Calculated properties

Task: estimate the DFT (PBEsol) result for orthorhombic ZrSnSe4 in Cmmm.
Answer: volume of the conventional unit cell 318.7 Å³ and number of atoms in the cell 12

Task: estimate the PBE0 result for delafossite CuAlO2 in R-3m.
Answer: volume of the conventional unit cell (hexagonal axes) 119.5 Å³ and number of atoms in the cell 12

Q: What does r2SCAN+rVV10 give for cubic Cs2PtAt6 in Fm-3m?
A: The volume of the conventional unit cell (36 atoms) is 1550 Å³ and the volume per atom is 43.06 Å³.

Q: What does PET-OMat-S (machine-learned potential) give for Pt6Ag5Au in I4/mmm?
A: The volume of the conventional unit cell is 397.3 Å³ and the number of atoms in the cell is 24.

Task: estimate the MACE-MPA-0 (machine-learned potential) result for cubic NbAu in Pm-3m.
Answer: volume of the conventional unit cell (2 atoms) 37.03 Å³

Task: estimate the r2SCAN meta-GGA result for trigonal BaYPuO6 in P-31c.
Answer: volume of the conventional unit cell (Z = 2) 317.0 Å³

Task: estimate the PET-OMat-S (machine-learned potential) result for Sn4S5TeSe2 in Cm.
Answer: volume of the conventional unit cell (24 atoms) 635.5 Å³

Q: What does r2SCAN meta-GGA give for YScTe4 in C2?
A: The volume of the conventional unit cell (12 atoms) is 351.5 Å³.

Task: estimate the DFT (PBEsol) result for trigonal HgZn3S3Te in P3m1.
Answer: volume of the conventional unit cell 180.2 Å³ and number of atoms in the cell 8

Task: estimate the r2SCAN+rVV10 result for orthorhombic AuICl in Ibam.
Answer: volume of the conventional unit cell (Z = 8) 720.2 Å³ and volume per atom 30.01 Å³

Q: What does r2SCAN+rVV10 give for tetragonal AgAlGeSe4 in I-4?
A: The volume of the conventional unit cell is 347.5 Å³ and the number of atoms in the cell is 14.

Task: estimate the DFT (PBEsol) result for orthorhombic TaSi in Pnma.
Answer: volume of the conventional unit cell 120.3 Å³, number of atoms in the cell 8 and volume per atom 15.04 Å³

Task: estimate the DFT-LDA result for Cs in Im-3m.
Answer: volume of the conventional unit cell 200.5 Å³, number of atoms in the cell 2 and volume per atom 100.3 Å³

Q: What does DFT (PBE) give for trigonal Sr3CaNb2O9 in P-3m1?
A: The volume of the conventional unit cell (15 atoms) is 218.7 Å³ and the volume per atom is 14.58 Å³.

Q: What does MACE-MPA-0 (machine-learned potential) give for VRh3 in Pm-3m?
A: The volume of the conventional unit cell (4 atoms) is 55.72 Å³.

Task: estimate the r2SCAN+D3(BJ) result for TiV2S3Se3 in P3m1.
Answer: volume of the conventional unit cell (9 atoms) 174.4 Å³ and volume per atom 19.38 Å³

Task: estimate the vdW-DF-cx result for tetragonal CdHgZn2Te4 in P-42m.
Answer: volume of the conventional unit cell 256.4 Å³, number of formula units Z 1 and volume per atom 32.05 Å³

Q: What does r2SCAN meta-GGA give for half-Heusler HfRhSb in F-43m?
A: The volume of the conventional unit cell is 246.0 Å³, the number of formula units Z is 4 and the volume per atom is 20.50 Å³.

Task: estimate the DFT-LDA result for orthorhombic Bi2S2Se in Immm.
Answer: volume of the conventional unit cell 287.4 Å³ and number of formula units Z 2

Q: What does r2SCAN meta-GGA give for orthorhombic Sr2Zn2In3 in Cmcm?
A: The volume of the conventional unit cell is 760.8 Å³ and the number of formula units Z is 4.

Task: estimate the r2SCAN meta-GGA result for trigonal Ti13W4N19 in P-3m1.
Answer: volume of the conventional unit cell 361.8 Å³ and number of atoms in the cell 36

Q: What does MACE-MPA-0 (machine-learned potential) give for hexagonal Sc2InGaS6 in P-6m2?
A: The volume of the conventional unit cell is 222.7 Å³ and the number of formula units Z is 1.

Task: estimate the DFT (PBE) result for rhombohedral Ho3ScO6 in R-3.
Answer: volume of the conventional unit cell (hexagonal axes, Z = 6) 848.4 Å³

Task: estimate the r2SCAN meta-GGA result for TiPt12Zn3 in P4/mmm.
Answer: volume of the conventional unit cell (16 atoms) 237.1 Å³ and volume per atom 14.82 Å³

Task: estimate the r2SCAN meta-GGA result for Nd2Mn3Cu9P7 in P-6.
Answer: volume of the conventional unit cell (21 atoms) 304.7 Å³

Q: What does DFT (PBEsol) give for orthorhombic SiSn in Pmma?
A: The volume of the conventional unit cell is 106.7 Å³ and the number of atoms in the cell is 4.

Task: estimate the DFT (PBE) result for W.
Answer: volume of the conventional unit cell (2 atoms) 32.32 Å³ and volume per atom 16.16 Å³

Q: What does r2SCAN meta-GGA give for SrNbO3 in Pnma?
A: The volume of the conventional unit cell is 261.6 Å³ and the number of formula units Z is 4.

Task: estimate the r2SCAN meta-GGA result for cubic Ni3CrTe4 in P-43m.
Answer: volume of the conventional unit cell (Z = 1) 181.8 Å³

Task: estimate the MACE-MPA-0 (machine-learned potential) result for tetragonal Ta3Sb4 in I4/mmm.
Answer: volume of the conventional unit cell 294.0 Å³, number of formula units Z 2 and volume per atom 21.00 Å³

Q: What does r2SCAN meta-GGA give for orthorhombic InGaAs2 in Pmn21?
A: The volume of the conventional unit cell is 203.9 Å³ and the number of formula units Z is 2.

Task: estimate the PET-OMAD-S (machine-learned potential) result for cubic NbAs in Fm-3m.
Answer: volume of the conventional unit cell 143.0 Å³, number of atoms in the cell 8 and volume per atom 17.87 Å³